DFT results

According to OFR2, orthorhombic Ni2CoRu in Imm2 has a near-Fermi-level density of states (DOS, window half-width ≈ 0.2 eV) of 1.228 states/eV per atom, a mean magnitude of the group velocity on the Fermi surface of 2.484 10⁵ m/s, a spin polarization around the Fermi energy of -19.69 % and a max. atomic spin moment ms of 1.652 Bohr magnetons. According to r2SCAN+rVV10, trigonal InBaAs in P3m1 has an energy above the convex hull of 113 meV atom⁻¹, an E_coh of 3.55 eV/atom and a mass density of 5.59 g/cm^3. At the DFT-r2SCAN level, monoclinic CrScLa2S6 in P2_1/c (at T = 600 K) shows a median free path of the heat carriers of 18 nm, a thermal-conductivity-weighted median phonon group velocity of 2.6 km s⁻¹ and a median phonon scattering time for heat-carrying modes of 6.4 ps. At the DFT-r2SCAN level, orthorhombic Bi2SnInAu4 in Imma shows an Au 5d partial density of states at the Fermi level per eV per Au atom of 0.090, an In 5s partial density of states at the Fermi level per eV per In atom of 0.11, an In 5p partial density of states at the Fermi level per eV per In atom of 0.42, a Sn 5s partial density of states at the Fermi level per eV per Sn atom of 0.071, a Sn 5p partial density of states at the Fermi level per eV per Sn atom of 0.55 and a Bi 6s partial density of states at the Fermi level per eV per Bi atom of 0.022. According to HSE06 + SOC, electrons in monoclinic ZrCu2TeSeS in C2/m has a S (900 K, doping 1e+18 cm⁻³) of 1 μV K⁻¹, a S (900 K, doping 1e+19 cm⁻³) of -400 μV K⁻¹, a S (900 K, doping 1e+20 cm⁻³) of -237 μV K⁻¹ and a S (900 K, doping 1e+21 cm⁻³) of -74 μV K⁻¹. According to r2SCAN with HSE06 band edges, Li on the Si site in tetragonal Li3NaSiO4 in I4_1/a has a trap level Et − Ev (+/2+) of 0.85 eV, a trap depth Ec − Et (+/2+) of 5.62 eV, a trap level Et − Ev (0/+) of 1.58 eV, a trap depth Ec − Et (0/+) of 4.89 eV, a trap level Et − Ev (-/0) of 2.29 eV and a trap depth Ec − Et (-/0) of 4.18 eV. According to DFT-r2SCAN, rhombohedral Fe3VSi4 in R3 has a ⟨V_Bader⟩(V) of 9.3 Å³, a ⟨V_Bader⟩(Fe) of 11.3 Å³ and a ⟨V_Bader⟩(Si) of 12.4 Å³. At the DFT-r2SCAN level, Cu2SiTe2Se in Cmc21 shows a Cu RMS displacement per axis at 298 K of 0.125 Å, a Si RMS displacement per axis at 298 K of 0.097 Å, a Te RMS displacement per axis at 298 K of 0.100 Å and a Se RMS displacement per axis at 298 K of 0.097 Å. At the r2SCAN+rVV10 level, tetragonal GaCu3S4 in I-42m shows a rigidity modulus of 26 GPa and an elastic modulus (E) of 71 GPa. At the DFT-PBEsol level, the (110) surface of tetragonal Al5Ni2CoRu2 in P4/mmm (slab thickness = 6.2 Å) shows a surface energy γ of 2.17 J m⁻². At the r2SCAN+U level, rhombohedral SnNpCl6 in R-3 shows a closest Np–Cl contact distance of 2.62 Å and a closest Sn–Cl contact distance of 2.84 Å. According to DFT-r2SCAN, hexagonal tricopper silicide in P6_3/mmc has a density of states at the Fermi level of 0.25 per eV per atom. At the M06-2X level, a neutral Se self-interstitial in trigonal ordered ZnS0.5Se0.25Te0.25 in P3m1 (32-atom supercell) shows a theoretical largest gap near EF of 4.265 eV and a theoretical ε(lowest unoccupied) − ε(highest occupied) of 4.265 eV. According to DFT-r2SCAN, Sr3Au4Si4 in Immm has an E_form of -0.63 eV/atom. At the vdW-DF2 level, a neutral Mo vacancy in tetragonal MoRb2Br5I in I4mm (36-atom supercell) shows a near-Fermi-level density of states (DOS, window half-width ≈ 0.4 eV) of 0.379 states/eV per atom, a spin polarization around the Fermi energy of 86.02 %, a net spin magnetization integrated over the cell of 6 Bohr magnetons and a max. atomic spin moment ms of 1.703 Bohr magnetons. At the r2SCAN+rVV10 level, tetragonal ordered Ga0.5Al0.5Bi in I-42d shows an E_form of 0.02 eV/atom. According to DFT-r2SCAN, Mg4ZnIn4 in I4/mmm has a bulk modulus K of 48 GPa. At the r2SCAN+rVV10 level, monoclinic La3Si3Cl2 in C2/m shows a single-crystal elastic constant C46 of -3.1 GPa. According to DFT-r2SCAN, Al23B50 in P-1 has an elongation of the equilibrium crystal habit of 1.05, a flatness of the equilibrium crystal shape of 1.43, an area fraction of the dominant facet family in the Wulff shape of 13 %, an area-averaged γ of the equilibrium crystal shape (ECS) of 1.94 J m⁻², an E_f of a 5 nm nanoparticle of 0.069 eV/atom and a Wadell sphericity of the Wulff polyhedron of 0.92. According to DFT-PBEsol, tetragonal PtNb in P4/mmm has a bulk modulus K of 257 GPa. At the r2SCAN+rVV10 level, I41md NbAs(001) on Fm-3m NdSe(100) shows a shortest interatomic distance across the interface of 2.60 Å and a contact potential difference (CPD) of 1.85 eV. At the DFT-r2SCAN level, rhombohedral Ga3Mg2 in R-3m shows a near-Fermi-level density of states (DOS, window half-width ≈ 0.2 eV) of 0.294 states/eV per atom. At the DFT-r2SCAN level, monoclinic Al4MnZnSe8 in C2 (remark: without LO-TO splitting) shows a highest-frequency Γ mode without LO–TO splitting of 391 cm⁻¹. According to DFT-r2SCAN, cubic In2Pt6B in Fm-3m has an electron occupation of the 2p subshell per boron atom of 2.5 and a boron 2p band centre (filled states only, Fermi level at zero) of -6.50 eV.